tetragonal Nb3P (#86) by DFT-r2SCAN -> nearest-neighbour bond length d(Nb–P) 2.55 Å
K4CaPu3O12 (Im-3m) by r²SCAN+U -> net magnetization 0.30 μB/atom
monoclinic CuFeNa2O4 (#10) by DFT-HSE06 -> highest Fe on-site moment magnitude within atom-centered spheres 4.05 Bohr magnetons, highest Cu on-site moment magnitude within atom-centered spheres 1.05 Bohr magnetons, highest O on-site moment magnitude within atom-centered spheres 0.42 Bohr magnetons
La3NSe3 (Pnma) by DFT-HSE06 -> calculated smallest valence-to-conduction band separation at the same k-point 1.86 eV, calculated SOC-corrected band gap 1.82 eV
hexagonal BaCuSn (#187) by WC (remark: without LO-TO splitting) -> maximum zone-center phonon frequency (no LO-TO splitting) 195 cm-1
trigonal Br6CsPuSr (#163) by r²SCAN+U -> Br 4p-band center vs. VBM (occupied states) -1.91 eV
rhombohedral B6Ba2O12Pb (#167), (0001) slab by band alignment in G0W0 (on r²SCAN's bands) -> G0W0 ionization potential of the most stable surface 6.58 eV, electron affinity χ of the lowest-energy surface from G_0W_0 -0.10 eV
tetragonal AgBaMg2Zn (#107) by DFT-r2SCAN -> DOS within ~0.2 eV of EF 0.671 states/eV per atom
La5Y3O12 (I212121) by DFT-r2SCAN -> K0 126 GPa
hexagonal yttrium heptatantalate (#188) by DFT-r2SCAN -> formation energy -3.20 eV atom⁻¹
MnOs2Al3 (Cmmm), on the lattice of MnFe2Al3 by PBEsol+DMFT -> largest persistent d-electron local moment in the paramagnet 2.811 Bohr magnetons, largest instantaneous d-shell magnetic moment 3.108 Bohr magnetons
triclinic Cl8Li2PbRu (#2) by r²SCAN+rVV10 shifted to the HSE06 gap -> refractive index at 7° from [001] at a wavelength of 589 nm 1.73, index of refraction at 589 nm along a principal axis tilted 19° from b 1.97, refractive index at 589 nm in a direction 20° from the a axis 2.39
rhombohedral Cs2F12KSc3 (#166) by r²SCAN shifted to the HSE06 gap -> refractive index extrapolated to infinite wavelength 1.45, ε∞ 2.09, refractive index at a wavelength of 589 nm 1.45, double refraction at long wavelengths 0.043, double refraction for 589 nm light 0.045, Abbe number (νd) 85
rhombohedral Al2P2SSi4Zn (#160), temperature: 300, grain: 20 by DFT-r2SCAN -> κph ∥ c (300 K, BTE, r2SCAN) 9.77 W/(m K)
orthorhombic BaO6Pt2Zn (#38) by DFT-r2SCAN -> calculated E_gap 1.17 eV
C26H8I2F14N2O4 (P-1) by rVV10 -> formation energy -0.71 eV atom⁻¹